Formula, Symmetry, Functional, Remark, Result
Co3Ni2Rh, Fddd, HSE06, -, theoretical band gap 0.00 eV
amorphous Si79Al21 oxynitride with 62% N, -, r2SCAN, a learned potential made the glass, static dielectric constant 7.603
In₃Te, "I4/mmm, #139", r2SCAN+rVV10, -, unscreened plasma energy of free electrons 4.32 eV; least unscreened plasma energy over polarisations 3.57 eV; lowest plasmon 11.93 eV; plasmonic quality −ε1/ε2 at 633 nm 0.38; sunlight absorbed by an opaque piece 30 %; daylight through a 10 nm film 13 %
zinc-blende BeTe (100)/tetragonal ZrO₂ (001) interface, -, r2SCAN+rVV10, -, work of separation 0.982 J/m²; shortest distance across 1.52 Å; interface dipole 0.881 eV